Calculated properties

| compound | space group | theory | cell volume (1 atom) [Å³] |
|---|---|---|---|
| silicon | Pm$\bar{3}$m, #221 | SCAN | 15.77 |